Y$_2$Ga$_6$As$_7$N (Amm2) was studied in mBEEF (remark: doubtful: it includes the strain energy of another functional's geometry), where its heat of formation equals -0.44 eV atom⁻¹.
Li$_4$AgCl$_6$ (Cc) was studied in r2SCAN, where its average volume per atom equals 21.4 Å^3/atom.
Within r2SCAN, HfTi$_2$C$_3$ (P-3m1) is found to have a heat of formation of -0.97 eV atom⁻¹.
KCu$_2$ICl$_2$ (P2$_1$/m) was studied in r²SCAN+rVV10, where its hole eff. mass (c direction) equals 4.3 mₑ, its m$_h$* along b equals 8.5 mₑ and its m$_h$* normal to the bc plane equals 28 mₑ.
Within r²SCAN+D3(BJ), tetradymite-type Bi$_2$Te$_2$Se is found to have an average volume per atom of 32.9 Å^3/atom.
Within r²SCAN+U+rVV10, CsAg2MoBr8 (P-1) is found to have a main component V$_{zz}$ of the EFG tensor at Cs of 5.37 ×10²¹ V/m², a quadrupole asymmetry parameter for cesium of 0.49, an unsigned quadrupole coupling constant (QCC) of Cs of 0.446 MHz, a highest-frequency Cs NQR line of 0.093 MHz, a main component V$_{zz}$ of the EFG tensor at Ag of -4.10 ×10²¹ V/m² and a quadrupole asymmetry parameter for silver of 0.25.
Within r2SCAN, NaLi3GeO4 (I41/a) is found to have a C11 of 104 GPa, a C12 of 65.1 GPa, a C13 of 33.0 GPa, a C33 of 117 GPa, a C44 of 31.9 GPa and a C66 of 53.6 GPa.
Within r²SCAN+rVV10, AlSbO3 (P212121) is found to have a ∂E$_g$/∂p of -19.3 meV/GPa, a calculated volumetric deformation potential of the energy gap of 0.57 eV, a calculated V(∂E$_g$^dir/∂V) of 1.04 eV and a bulk modulus of elasticity of 29.7 GPa.
Within r²SCAN+rVV10, Cs2Tl2IrO4 (C2/m) is found to have an electron m* (∥ b) of 7.5 mₑ, an effective mass of electrons at an angle of 10° to the normal of the ab plane of 8.7 mₑ and an electron effective mass m$_e$* at 10° from a of 22 mₑ.
Within r2SCAN, MnFe2 (Cmcm) (-1.2% biaxial strain in the (100) plane) is found to have a lowest zone-centre optic mode frequency (negative when imaginary) of 171.4 cm^-1.
Within r²SCAN+rVV10 shifted to the HSE06 gap, LiHI (Immm) is found to have a refractive index n along [100] at λ = 589 nm of 1.75, a refractive index n along [010] at λ = 589 nm of 1.76 and a refractive index at 589 nm for light polarized along c of 1.73.
HfV$_2$F$_8$ (C2/m) was studied in r²SCAN+U, where its nearest-neighbour bond length d(Hf–F) equals 1.99 Å and its nearest-neighbour bond length d(V–F) equals 2.07 Å.